Simulation summary

formula  symmetry  system  functional  result
Au3NbTe4  P-43m, No. 215  V_{Te} center  DD-RSH-CAM  (-1/0) acceptor level above the valence band 1.09 eV; (-1/0) acceptor level below the conduction band 0.58 eV; (-2/-1) double acceptor level above the valence band 1.51 eV; (-2/-1) double acceptor level below the conduction band 0.16 eV
HfMg2O4  C2/m, No. 12  N_{O} center, lattice site 4i, frac. coords [0.45, 0, 0.21]  HSE06 hybrid DFT  (0/+1) donor level above the valence band 1.00 eV; (0/+1) donor level below the conduction band 4.48 eV; (-1/0) acceptor level above the valence band 2.33 eV; (-1/0) acceptor level below the conduction band 3.15 eV